Computed values

HSE predicts that BaHfSeS2 (P4/mmm, #123) has an electronic permittivity of 7.80, a refractive index of 2.79, a birefringence of 0.019, a reflectance below the gap of 0.224 and an electronic polarisability of 21.4 Å³ per formula unit.

HSE gives tetragonal CsAgCl2 an electronic permittivity of 2.96, a refractive index of 1.72, a birefringence of 0.020, a reflectance below the gap of 0.070 and an electronic polarisability of 11.5 Å³ per formula unit.

HSE gives NdCuOTe (P4/nmm) an electronic permittivity of 7.30, a refractive index of 2.70, a birefringence of 0.190, a reflectance below the gap of 0.211 and an electronic polarisability of 12.8 Å³ per formula unit.

r2SCAN and HSE06 gives La2AgPtO6 (C2/m) an electronic permittivity of 6.92, an ionic permittivity of 14.8, a refractive index of 2.63, a birefringence of 0.584, a reflectance below the gap of 0.202 and an electronic polarisability of 21.9 Å³ per formula unit.

r2SCAN and HSE06 gives Gd3OsO7 (Amm2, #38) an electronic permittivity of 4.88, an ionic permittivity of 23.1, a refractive index of 2.21, a birefringence of 0.100, a reflectance below the gap of 0.142 and an electronic polarisability of 19.7 Å³ per formula unit.

r²SCAN predicts that Ca4SiN4 (P21/c, #14) has an electronic permittivity of 5.24, an ionic permittivity of 9.79, a refractive index of 2.29, a birefringence of 0.072, a reflectance below the gap of 0.154 and an electronic polarisability of 18.7 Å³ per formula unit.

HSE gives Sr4RhO6 (R-3c, #167) an electronic permittivity of 4.36, a refractive index of 2.09, a birefringence of 0.029, a reflectance below the gap of 0.124 and an electronic polarisability of 20.4 Å³ per formula unit.

r²SCAN gives Sr10O(PO4)6 (P3, #143) (remark: has imaginary modes) an electronic permittivity of 2.78, a refractive index of 1.67, a birefringence of 0.001, a reflectance below the gap of 0.062, an electronic polarisability of 53.0 Å³ per formula unit and a highest polar longitudinal frequency of 1111 cm-1.

r²SCAN predicts that Ba5Bi2O10 (Cc, #9) has an electronic permittivity of 4.10, an ionic permittivity of 15.2, a refractive index of 2.02, a birefringence of 0.109, a reflectance below the gap of 0.115 and an electronic polarisability of 38.1 Å³ per formula unit.

r2SCAN+U and HSE06 predicts that Ba2YWO6 (P42/m, #84) has an electronic permittivity of 4.92, an ionic permittivity of 24.2, a refractive index of 2.22, a birefringence of 0.125, a reflectance below the gap of 0.143 and an electronic polarisability of 20.2 Å³ per formula unit.

HSE predicts that BaSn2S5 (Pccn) has an electronic permittivity of 5.91, a refractive index of 2.43, a birefringence of 0.220, a reflectance below the gap of 0.174 and an electronic polarisability of 30.0 Å³ per formula unit.

HSE gives TlBa2SbO6 (Fm-3m, #225) an electronic permittivity of 4.61, a refractive index of 2.15, a birefringence of 0.000, a reflectance below the gap of 0.133 and an electronic polarisability of 19.5 Å³ per formula unit.

r²SCAN gives calcium titanium oxide (Pca21, #29) an electronic permittivity of 5.30, a lowest optical vibration at Γ of 46 cm⁻¹, a highest vibration at Γ, with the longitudinal shift of 832 cm⁻¹ and a mean frequency of the polar vibrations of 109 cm⁻¹. Experiment gives CaTiO3 (Pnma) an electronic permittivity of 6 (300 K).

r²SCAN predicts that BaGa2O4 (P6322) (remark: has imaginary modes) has an electronic permittivity of 3.21, a refractive index of 1.79, a birefringence of 0.015, a reflectance below the gap of 0.080, an electronic polarisability of 11.3 Å³ per formula unit and a highest polar longitudinal frequency of 881 cm-1.

r²SCAN predicts that SrCaGe2N4 (I-4, #82) has an electronic permittivity of 5.25, an ionic permittivity of 9.38, a refractive index of 2.29, a birefringence of 0.091, a reflectance below the gap of 0.154 and an electronic polarisability of 15.4 Å³ per formula unit.

HSE predicts that Ag2B2SeS3 (C2, #5) has an electronic permittivity of 6.87, a refractive index of 2.62, a birefringence of 0.192, a reflectance below the gap of 0.201 and an electronic polarisability of 21.2 Å³ per formula unit.

r²SCAN predicts that Cu2InAlS4 (I-4, #82) has an electronic permittivity of 6.92, an ionic permittivity of 2.42, a refractive index of 2.63, a birefringence of 0.010, a reflectance below the gap of 0.202 and an electronic polarisability of 25.0 Å³ per formula unit.

HSE gives Cs3IO5 (Cmcm, #63) an electronic permittivity of 2.82, a refractive index of 1.68, a birefringence of 0.046, a reflectance below the gap of 0.064 and an electronic polarisability of 18.0 Å³ per formula unit.

HSE gives SrGe3S4 (Pm, #6) an electronic permittivity of 9.14, a refractive index of 3.02, a birefringence of 0.391, a reflectance below the gap of 0.253 and an electronic polarisability of 31.3 Å³ per formula unit.

HSE gives GaAl(BO3)2 (R-3, #148) an electronic permittivity of 3.19, a refractive index of 1.79, a birefringence of 0.083, a reflectance below the gap of 0.079 and an electronic polarisability of 8.29 Å³ per formula unit.

HSE gives molybdic oxide (Cmcm, #63) an electronic permittivity of 4.68, a refractive index of 2.16, a birefringence of 0.434, a reflectance below the gap of 0.135 and an electronic polarisability of 7.51 Å³ per formula unit. Measurements on MoO3 (Pnma) find an electronic permittivity of 5.7 and a refractive index of 2.3.

HSE predicts that LiHC2O2 (P-1, #2) has an electronic permittivity of 2.58, a refractive index of 1.60, a birefringence of 0.287, a reflectance below the gap of 0.054 and an electronic polarisability of 4.80 Å³ per formula unit.